{"compound": "MgZnTe2", "space_group": "I-42d", "method": "r2SCAN + spin-orbit coupling", "spin-orbit split-off energy [eV]": 0.84, "magnitude of the valence-band spin splitting [meV]": 0.00, "spin-splitting energy ΔE (CB) [meV]": 0.00}